First-principles data

Formula & Space group & Functional & Result \\
\hline
Zr$_{6}$MnSn$_{2}$ & P-62m, #189 & r²SCAN & unit cell volume (Z = 1) 193.4 Å³ \\
In$_{6}$Te$_{7}$ & P2$_{1}$/m, #11 & MACE-MPA-0 (machine-learned potential) & conventional cell volume 848.1 Å³; number of atoms in the cell 26 \\
Sc3Pd2Cu & P-3m1 & HSE & cell volume V 213.8 Å³; number of atoms in the cell 12; volume per atom 17.82 Å³ \\
LaHf$_{2}$Cu$_{3}$In$_{6}$ & C2/m, #12 & GGA-PBEsol & unit cell volume (24 atoms) 484.9 Å³ \\
Li2TaO2 & P-3m1 & GGA-PBEsol & cell volume (5 atoms) 44.82 Å³ \\
MgCu3O4 & Pm-3m & r2SCAN-L & unit cell volume (8 atoms) 74.54 Å³ \\
HfTi$_{2}$GeO$_{8}$ & Immm, #71 & GGA-PBEsol & volume of the unit cell 255.5 Å³; number of atoms in the cell 24 \\
MgGaAlSeS2Te & P1 & AM05 & cell volume (Z = 1) 179.9 Å³ \\
Ca2ZrO3 & Pm & r²SCAN & unit cell volume 1107 Å³; number of atoms in the cell 78 \\
MnPdAs & F-43m & GGA-PBE & unit cell volume (Z = 4) 214.6 Å³ \\
Sc4SiPSe2 & P2/m & r²SCAN & volume of the conventional unit cell (Z = 1) 161.0 Å³ \\
SnSe$_{2}$ (tin diselenide) & P2$_{1}$, #4 & r²SCAN & volume of the unit cell (Z = 4) 406.5 Å³; volume per atom 33.88 Å³ \\
Cd$_{2}$Zn$_{3}$O$_{5}$ & Imm2, #44 & SOGGA & unit-cell volume 267.0 Å³; number of atoms in the cell 20; volume per atom 13.35 Å³ \\
Sc$_{7}$Ir$_{2}$Te$_{2}$ & Imm2, #44 & r²SCAN & volume of the conventional unit cell 485.8 Å³; number of atoms in the cell 22 \\
CsRb2AlAs2 & Ibam & r2SCAN+rVV10 & volume of the conventional unit cell (24 atoms) 842.9 Å³ \\
InAlO$_{3}$ & R32, #155 & GGA-PBE & cell volume (hexagonal axes, 30 atoms) 327.3 Å³ \\